Simulation summary

tetragonal Sc2PN in P4/mmm, no. 123, at p = 4.5 GPa | GGA-PBEsol | frequency of the lowest Γ-point optical mode (negative values denote imaginary frequencies) -138.3 cm⁻¹
L12 NbIr3, uniaxial [111] strain of +1% | r²SCAN | frequency of the lowest Γ-point optical mode (negative values denote imaginary frequencies) 131.5 cm⁻¹